{"compound": "Y2IrGa3", "space_group": "P63/mmc", "method": "r2SCAN", "volume [Å³ per atom]": 20}
{"compound": "La2ScAg", "space_group": "P4mm", "method": "r2SCAN", "volume [Å³ per atom]": 29}